DFT results

Gd2YTe4 (space group P2/m) / r2SCAN+rVV10 / DOS at the Fermi level (SOC included) 0.27 per eV per atom